DFT results

Ca2MgGe2O7 (No. 113) | r2SCAN | net magnetic moment: 0.00 μB/formula unit
BaAgCu2O4 (No. 65) | r2SCAN+rVV10 (remark: the magnetic order is undecided) | net magnetic moment: 0.00 μB/formula unit
Co2PtCu2 (R-3m) | r2SCAN-L (remark: another spin order may be lower) | net magnetic moment: 3.66 μB/formula unit
La4BiO4Br (No. 12) | r2SCAN+rVV10 | net magnetic moment: 0.00 μB/formula unit
NbMn4Pb (No. 216) | HSE06 (remark: another spin order may be lower) | net magnetic moment: 13.77 μB/formula unit
Lu4Sb3Se (No. 65) | r2SCAN | net magnetic moment: 0.00 μB/formula unit
NiTcO3 (No. 2) | r2SCAN+U | net magnetic moment: 0.00 μB/formula unit
Ra2ZnF6 (No. 225) | r2SCAN | net magnetic moment: 0.00 μB/formula unit
BaAg2VS4 (No. 23) | PBEsol | net magnetic moment: 1.00 μB/formula unit
Y4Ga2N (No. 139) | r2SCAN | net magnetic moment: 0.00 μB/formula unit
BaAgBiSe3 (P21/m) | r2SCAN+rVV10 | net magnetic moment: 0.00 μB/formula unit
Li2O2 (P-6m2) | r2SCAN | net magnetic moment: 0.00 μB/formula unit